DFT results

compound & space group & system & method & remark & result & experiment \\
\hline
Na3YP2O8 & C2/m & - & HSE06+BSE & - & binding energy of the lowest direct exciton 0.919 eV; refractive index at 589 nm with excitons 1.687 & - \\
trigonal AlLiO8W2 & #164 & - & HSE06+BSE & - & binding energy of the lowest direct exciton 2.419 eV; energy of the lowest bright exciton 3.875 eV; onset of strong absorption (10 per μm) 5.061 eV; reflectance at 589 nm 9.226 %; refractive index at 589 nm 1.873 & - \\
tetragonal BeCl2 & #122 & - & HSE06+BSE & - & binding energy of the lowest direct exciton 0.960 eV; energy of the lowest bright exciton 7.186 eV; refractive index at 589 nm with excitons 1.824 & BeCl2 (phase not stated): refractive index = 1.719 (293 K) \\
monoclinic Cl6InLu & #15 & - & HSE06+BSE & doubtful & binding energy of the lowest direct exciton 1.271 eV; energy of the lowest bright exciton 4.308 eV; refractive index at 589 nm with excitons 1.900 & - \\
hexagonal BCl3 & #176 & at 4 GPa & HSE06+BSE & - & binding energy of the lowest direct exciton 2.397 eV; energy of the lowest bright exciton 5.131 eV; refractive index at 589 nm with excitons 1.910 & - \\
HP1-S2Si & #14 & +0.8% uniaxial strain along [010] & HSE06+BSE & - & binding energy of the lowest direct exciton 0.707 eV; refractive index at 589 nm with excitons 2.318 & - \\
cotunnite-type Cl2Sn & #62 & - & HSE06+BSE & - & binding energy of the lowest direct exciton 0.526 eV; refractive index at 589 nm with excitons 2.566 & - \\
monoclinic As2BaGeO8 & #12 & - & HSE06+BSE & - & binding energy of the lowest direct exciton 0.757 eV; energy of the lowest bright exciton 4.393 eV; refractive index at 589 nm with excitons 1.869 & - \\
tetragonal K2NaO4Sb & #82 & - & HSE06+BSE & - & binding energy of the lowest direct exciton 1.658 eV; energy of the lowest bright exciton 3.428 eV; refractive index at 589 nm with excitons 1.828 & - \\
monoclinic Hf3O8Sr2 & #12 & - & G0W0+BSE & - & binding energy of the lowest direct exciton 0.939 eV; energy of the lowest bright exciton 5.926 eV; refractive index at 589 nm with excitons 1.936 & - \\
monoclinic O2Ti & #15 & - & HSE06+BSE & - & binding energy of the lowest direct exciton 1.007 eV; energy of the lowest bright exciton 4.094 eV; refractive index at 589 nm with excitons 2.024 & O2Ti (anatase, I41/amd): refractive index = 2.55 (visible); O2Ti (rutile, P42/mnm): exciton binding energy = 4 meV (1.6 K, approximate, 1s exciton peak below main edge, wavelength-modulated optical absorption) \\
tetragonal Cl5Rb2Sc & #123 & - & HSE06+BSE & - & binding energy of the lowest direct exciton 1.754 eV; energy of the lowest bright exciton 3.478 eV; refractive index at 589 nm with excitons 1.797 & - \\
Na3LiB2F10 & C2/m & - & G0W0+BSE & - & binding energy of the lowest direct exciton 2.272 eV; energy of the lowest bright exciton 9.425 eV; refractive index at 589 nm with excitons 1.304 & - \\
MoO3 & P63 & +2.4% biaxial strain in the (10-10) plane, other dimensions held & HSE06+BSE & - & binding energy of the lowest direct exciton 0.694 eV; energy of the lowest bright exciton 3.330 eV; refractive index at 589 nm with excitons 2.543 & unstrained MoO3 (Pnma): refractive index = 2.3 \\
monoclinic FO2RbSe & #11 & - & HSE06+BSE & - & binding energy of the lowest direct exciton 2.682 eV; energy of the lowest bright exciton 2.564 eV & - \\
COSe & R3m & on the lattice of COS & HSE06+BSE & - & binding energy of the lowest direct exciton 3.291 eV; energy of the lowest bright exciton 4.218 eV & - \\
triclinic Al2Br2SSe & #2 & on the lattice of Al2SeSCl2 & HSE06+BSE & - & binding energy of the lowest direct exciton 0.581 eV; refractive index at 589 nm with excitons 2.209 & - \\
CaO3 & Aea2 & - & HSE06+BSE & - & binding energy of the lowest direct exciton 2.375 eV & - \\
CsLi2F3 & I4/mmm & - & HSE06+BSE & - & binding energy of the lowest direct exciton 1.551 eV; energy of the lowest bright exciton 7.854 eV; refractive index at 589 nm with excitons 1.626 & - \\
MgZn3F8 & Immm & - & HSE06+BSE & - & binding energy of the lowest direct exciton 1.404 eV; refractive index at 589 nm with excitons 1.550 & - \\
hexagonal CNa & #189 & - & HSE06+BSE & - & binding energy of the lowest direct exciton 1.417 eV; refractive index at 589 nm with excitons 1.844 & - \\
trigonal AsLaO6Pt & #149 & on the lattice of LaPtSbO6 & G0W0+BSE & doubtful & binding energy of the lowest direct exciton 1.451 eV; refractive index at 589 nm with excitons 2.148 & - \\
α-N3Rb & - & - & HSE06+BSE & - & binding energy of the lowest direct exciton 3.468 eV; energy of the lowest bright exciton 4.697 eV & - \\
YAB (Al3B4O12Y) & - & at 16 GPa & HSE06+BSE & - & binding energy of the lowest direct exciton 1.408 eV; energy of the lowest bright exciton 6.539 eV; refractive index at 589 nm with excitons 1.822 & Al3B4O12Y (R32) at ambient pressure: refractive index = 1.7553 (at 1064 nm, in the basal plane) \\